Simulation summary

1. SrMoO₄(001) [I4₁/a] on a Rb₂S(110) [Fm-3m] substrate: r2SCAN+rVV10 W_sep 0.468 J/m^2, smallest cross-interface atomic separation 2.85 Å, interface dipole 1.27 eV
2. WN(0001) [P-6m2] on an Ag(111) [Fm-3m] substrate: r2SCAN+rVV10 W_sep 3.72 J/m^2, smallest cross-interface atomic separation 2.89 Å, work function difference (WN minus Ag) 0.78 eV
3. Ta₂Se(001) [P4/nmm] on an YPd₃(100) [Pm-3m] substrate: r2SCAN+rVV10 W_sep 1.45 J/m^2, smallest cross-interface atomic separation 2.43 Å, work function difference (Ta₂Se minus YPd₃) -1.02 eV
4. ZnO(10-10) [P6₃mc] on an AlGaN₂(010) [Pmc2₁] [wurtzite (10-10)] substrate: r2SCAN+rVV10 W_sep 3.58 J/m^2, smallest cross-interface atomic separation 1.92 Å, interface dipole -0.0877 eV
5. Pnma SrHfO3(010) on P-4m2 AlInP2(100) [zincblende (110)], fit 4: r2SCAN+rVV10 W_sep 1.34 J/m^2, smallest cross-interface atomic separation 1.76 Å, interface dipole -2.61 eV
6. P63mc ZnS(10-10) [4H polytype] on Pbca ZnSb(001): r2SCAN+rVV10 W_sep 0.502 J/m^2, smallest cross-interface atomic separation 2.40 Å, interface dipole 0.126 eV
7. Cmcm ScGe(010) on Fm-3m GeTe(111): r2SCAN+rVV10 (remark: this method failed a lab check: work of separation) W_sep 1.17 J/m^2
8. Fm-3m Ar(111) on I4122 CdAs2(100): r2SCAN+rVV10 W_sep 0.171 J/m^2, smallest cross-interface atomic separation 3.67 Å, interface dipole -0.201 eV
9. CaS(100) [Fm-3m] on an In₂Ge₂O₇(110) [C2/m] substrate: r2SCAN+rVV10 W_sep 0.982 J/m^2, smallest cross-interface atomic separation 2.26 Å, interface dipole -1.31 eV
10. La(111) [Fm-3m] on a Ba₃P₁₄(010) [P2₁/c] substrate: r2SCAN+rVV10 (remark: this method failed a lab check: work of separation) W_sep 2.80 J/m^2
11. Mo₅Ge₃(110) [I4/mcm] on a Cr₃C(010) [Pnma] substrate: r2SCAN+rVV10 W_sep 5.45 J/m^2, smallest cross-interface atomic separation 2.32 Å, work function difference (Mo₅Ge₃ minus Cr₃C) -0.278 eV
12. Pm-3m KNiF3(100) on P-4m2 AlInP2(001) [zincblende (100)]: r2SCAN+rVV10 W_sep 1.10 J/m^2, smallest cross-interface atomic separation 2.16 Å, interface dipole 0.84 eV